Calculated properties

Task: estimate the PBEsol result for triclinic hafnium selenide Hf3Se4 in P-1.
Answer: volume of the unit cell (Z = 1) 147.8 Å³

Task: estimate the PBEsol result for hexagonal zirconium technetium germanide ZrTcGe in P-62m.
Answer: volume of the unit cell (9 atoms) 146.8 Å³ and volume per atom 16.31 Å³